Simulation summary

Crystal; Symmetry; Functional; Result; lab value
Pt2CuIn4; R-3m; r2SCAN; "formation energy relative to the convex hull 108 meV atom⁻¹; cohesion energy 3.96 eV atom⁻¹; total DOS at the Fermi energy 0.41 per eV per atom; band-structure Sommerfeld coefficient γ_band 6.72 mJ/(mol K²); density ρ 10.41 g/cm^3; formation energy with SOC -0.398 eV atom⁻¹"; -
BiSb₇; Pm, #6; r2SCAN+rVV10; "formation energy relative to the convex hull 6 meV atom⁻¹; cohesion energy 2.76 eV atom⁻¹; total DOS at the Fermi energy 0.06 per eV per atom; band-structure Sommerfeld coefficient γ_band 1.20 mJ/(mol K²); density ρ 7.02 g/cm^3; formation energy with SOC 0.008 eV atom⁻¹"; -
Cu₂RuHf₃; P4/mmm, #123; r2SCAN; "formation energy relative to the convex hull 62 meV atom⁻¹; cohesion energy 5.87 eV atom⁻¹; total DOS at the Fermi energy 0.60 per eV per atom; band-structure Sommerfeld coefficient γ_band 8.52 mJ/(mol K²); density ρ 12.59 g/cm^3; formation energy with SOC -0.350 eV atom⁻¹"; -
Fe₄MnTa₅; P4/mmm, #123; r2SCAN; "formation energy relative to the convex hull 38 meV atom⁻¹; cohesion energy 6.23 eV atom⁻¹; total DOS at the Fermi energy 0.57 per eV per atom; band-structure Sommerfeld coefficient γ_band 13.5 mJ/(mol K²); density ρ 13.74 g/cm^3; formation energy with SOC -0.076 eV atom⁻¹"; -
Ta2VTe6; C2/m; r2SCAN+rVV10; "formation energy relative to the convex hull 32 meV atom⁻¹; cohesion energy 4.51 eV atom⁻¹; total DOS at the Fermi energy 0.26 per eV per atom; band-structure Sommerfeld coefficient γ_band 5.49 mJ/(mol K²); density ρ 7.76 g/cm^3; formation energy with SOC -0.434 eV atom⁻¹"; -
Zr₂PaNa₃Se₆; P1̄, #2; r2SCAN; "formation energy relative to the convex hull 44 meV atom⁻¹; cohesion energy 4.55 eV atom⁻¹; total DOS at the Fermi energy 0.24 per eV per atom; band-structure Sommerfeld coefficient γ_band 6.7 mJ/(mol K²); density ρ 5.56 g/cm^3; formation energy with SOC -1.536 eV atom⁻¹"; -
TiZrHf; P6̄m2, #187; r2SCAN; "formation energy relative to the convex hull 47 meV atom⁻¹; cohesion energy 5.56 eV atom⁻¹; total DOS at the Fermi energy 0.86 per eV per atom; band-structure Sommerfeld coefficient γ_band 6.06 mJ/(mol K²); density ρ 8.42 g/cm^3; formation energy with SOC 0.020 eV atom⁻¹"; -
Ag₂NiMg₆; P6̄2m, #189; r2SCAN; "formation energy relative to the convex hull 35 meV atom⁻¹; cohesion energy 2.41 eV atom⁻¹; total DOS at the Fermi energy 0.39 per eV per atom; band-structure Sommerfeld coefficient γ_band 8.37 mJ/(mol K²); density ρ 4.18 g/cm^3"; -
TiCoZn; Cmcm; r2SCAN; "formation energy relative to the convex hull 78 meV atom⁻¹; cohesion energy 3.87 eV atom⁻¹; total DOS at the Fermi energy 0.53 per eV per atom; band-structure Sommerfeld coefficient γ_band 3.72 mJ/(mol K²); density ρ 7.16 g/cm^3"; -
RuTa₂B₂; P4/mbm, #127; r2SCAN; "formation energy relative to the convex hull 38 meV atom⁻¹; cohesion energy 7.64 eV atom⁻¹; total DOS at the Fermi energy 0.35 per eV per atom; band-structure Sommerfeld coefficient γ_band 4.10 mJ/(mol K²); density ρ 13.68 g/cm^3; formation energy with SOC -0.729 eV atom⁻¹"; -
ScZnAl; P63/mmc; r2SCAN; "formation energy relative to the convex hull 16 meV atom⁻¹; cohesion energy 3.50 eV atom⁻¹; total DOS at the Fermi energy 0.56 per eV per atom; band-structure Sommerfeld coefficient γ_band 3.99 mJ/(mol K²); density ρ 4.30 g/cm^3"; -
Zn₆RhBa₂; P3̄m1, #164; r2SCAN; "formation energy relative to the convex hull 130 meV atom⁻¹; cohesion energy 2.24 eV atom⁻¹; total DOS at the Fermi energy 0.49 per eV per atom; band-structure Sommerfeld coefficient γ_band 10.35 mJ/(mol K²); density ρ 6.08 g/cm^3"; -
Sn₄CuY₂; Amm2, #38; r2SCAN; "formation energy relative to the convex hull 50 meV atom⁻¹; cohesion energy 4.11 eV atom⁻¹; total DOS at the Fermi energy 0.29 per eV per atom; band-structure Sommerfeld coefficient γ_band 4.69 mJ/(mol K²); density ρ 6.96 g/cm^3; formation energy with SOC -0.517 eV atom⁻¹"; -
Fe₂LuO₄; C2/m, #12; r2SCAN+U; "formation energy relative to the convex hull 52 meV atom⁻¹; total DOS at the Fermi energy 0.15 per eV per atom; band-structure Sommerfeld coefficient γ_band 2.38 mJ/(mol K²); density ρ 6.76 g/cm^3"; -
ZnRu₂Y₃; P4/mmm, #123; r2SCAN; "formation energy relative to the convex hull 2 meV atom⁻¹; cohesion energy 4.78 eV atom⁻¹; total DOS at the Fermi energy 0.64 per eV per atom; band-structure Sommerfeld coefficient γ_band 9.06 mJ/(mol K²); density ρ 7.16 g/cm^3"; -
Zn₄Ni₃; P6₃/m, #176; r2SCAN; "formation energy relative to the convex hull 67 meV atom⁻¹; cohesion energy 3.01 eV atom⁻¹; total DOS at the Fermi energy 0.48 per eV per atom; band-structure Sommerfeld coefficient γ_band 7.91 mJ/(mol K²); density ρ 8.69 g/cm^3"; -
ZnMn₂C; R3m, #160; r2SCAN; "formation energy relative to the convex hull 43 meV atom⁻¹; cohesion energy 3.95 eV atom⁻¹; total DOS at the Fermi energy 0.32 per eV per atom; band-structure Sommerfeld coefficient γ_band 2.96 mJ/(mol K²); density ρ 6.82 g/cm^3"; -
MnNiSi2; Cm; r2SCAN; "formation energy relative to the convex hull 107 meV atom⁻¹; cohesion energy 4.61 eV atom⁻¹; total DOS at the Fermi energy 0.12 per eV per atom; band-structure Sommerfeld coefficient γ_band 1.16 mJ/(mol K²); density ρ 6.37 g/cm^3"; -
Ca5Mg; P4/mmm; r2SCAN; "formation energy relative to the convex hull 11 meV atom⁻¹; cohesion energy 2.04 eV atom⁻¹; total DOS at the Fermi energy 1.06 per eV per atom; band-structure Sommerfeld coefficient γ_band 15.06 mJ/(mol K²); density ρ 1.58 g/cm^3"; -
Ca2AuSn; P4/mmm; r2SCAN; "formation energy relative to the convex hull 34 meV atom⁻¹; cohesion energy 3.48 eV atom⁻¹; total DOS at the Fermi energy 0.42 per eV per atom; band-structure Sommerfeld coefficient γ_band 3.96 mJ/(mol K²); density ρ 6.39 g/cm^3; formation energy with SOC -0.772 eV atom⁻¹"; -
ordered CuSe₀.₂₅S₀.₇₅; Pmn2₁, #31; r2SCAN; "formation energy relative to the convex hull 33 meV atom⁻¹; cohesion energy 3.61 eV atom⁻¹; total DOS at the Fermi energy 0.75 per eV per atom; band-structure Sommerfeld coefficient γ_band 3.52 mJ/(mol K²); density ρ 4.98 g/cm^3"; -
Ni3Rh4; Cm; r2SCAN; "formation energy relative to the convex hull 31 meV atom⁻¹; cohesion energy 5.07 eV atom⁻¹; total DOS at the Fermi energy 1.24 per eV per atom; band-structure Sommerfeld coefficient γ_band 20.44 mJ/(mol K²); density ρ 11.09 g/cm^3"; -
BaCu2Sb2; I4/mmm; r2SCAN; "formation energy relative to the convex hull 9 meV atom⁻¹; cohesion energy 3.52 eV atom⁻¹; total DOS at the Fermi energy 0.23 per eV per atom; band-structure Sommerfeld coefficient γ_band 2.75 mJ/(mol K²); density ρ 7.10 g/cm^3; formation energy with SOC -0.540 eV atom⁻¹"; -
Tl₂Mg₅; Ibam, #72; r2SCAN; "formation energy relative to the convex hull 0.0 meV atom⁻¹; cohesion energy 1.88 eV atom⁻¹; total DOS at the Fermi energy 0.34 per eV per atom; band-structure Sommerfeld coefficient γ_band 5.60 mJ/(mol K²); density ρ 5.48 g/cm^3; formation energy with SOC -0.096 eV atom⁻¹"; density = 5.43 g/cm³ (Mg5Ga2 type, powder, X-ray density)
AgMg₁₁Ca; C2/m, #12; r2SCAN; "formation energy relative to the convex hull 14 meV atom⁻¹; cohesion energy 1.89 eV atom⁻¹; total DOS at the Fermi energy 0.48 per eV per atom; band-structure Sommerfeld coefficient γ_band 14.7 mJ/(mol K²); density ρ 2.27 g/cm^3"; -
CuFeSb; C2/m, #12; r2SCAN; "formation energy relative to the convex hull 113 meV atom⁻¹; cohesion energy 3.59 eV atom⁻¹; total DOS at the Fermi energy 0.45 per eV per atom; band-structure Sommerfeld coefficient γ_band 3.15 mJ/(mol K²); density ρ 8.08 g/cm^3; formation energy with SOC 0.115 eV atom⁻¹"; -
Ga₂Pt₃NiSc₂; P3m1, #156; r2SCAN; "formation energy relative to the convex hull 28 meV atom⁻¹; cohesion energy 5.41 eV atom⁻¹; total DOS at the Fermi energy 0.62 per eV per atom; band-structure Sommerfeld coefficient γ_band 11.68 mJ/(mol K²); density ρ 11.04 g/cm^3; formation energy with SOC -0.965 eV atom⁻¹"; -
Pt₅Pd₅Nb₂; C2/m, #12; r2SCAN; "formation energy relative to the convex hull 0.0 meV atom⁻¹; cohesion energy 5.64 eV atom⁻¹; total DOS at the Fermi energy 0.49 per eV per atom; band-structure Sommerfeld coefficient γ_band 13.8 mJ/(mol K²); density ρ 15.27 g/cm^3; formation energy with SOC -0.483 eV atom⁻¹"; -
B2 CoAl; Pm-3m; r2SCAN; "formation energy relative to the convex hull 0.0 meV atom⁻¹; cohesion energy 4.70 eV atom⁻¹; total DOS at the Fermi energy 0.18 per eV per atom; band-structure Sommerfeld coefficient γ_band 0.86 mJ/(mol K²); density ρ 6.27 g/cm^3"; density = 6.1 g/cm³
hafnium diantimonide (HfSb₂); P4/nmm, #129; r2SCAN; "formation energy relative to the convex hull 69 meV atom⁻¹; cohesion energy 4.22 eV atom⁻¹; total DOS at the Fermi energy 0.37 per eV per atom; band-structure Sommerfeld coefficient γ_band 2.64 mJ/(mol K²); density ρ 9.65 g/cm^3; formation energy with SOC -0.401 eV atom⁻¹"; -
Ir₄Rh₅Ta₄; I4/m, #87; r2SCAN; "formation energy relative to the convex hull 93 meV atom⁻¹; cohesion energy 7.32 eV atom⁻¹; total DOS at the Fermi energy 0.65 per eV per atom; band-structure Sommerfeld coefficient γ_band 20.0 mJ/(mol K²); density ρ 17.04 g/cm^3; formation energy with SOC -0.597 eV atom⁻¹"; -
Y2NiRu3; R-3m; r2SCAN; "formation energy relative to the convex hull 0.0 meV atom⁻¹; cohesion energy 5.64 eV atom⁻¹; total DOS at the Fermi energy 0.49 per eV per atom; band-structure Sommerfeld coefficient γ_band 6.96 mJ/(mol K²); density ρ 8.79 g/cm^3"; -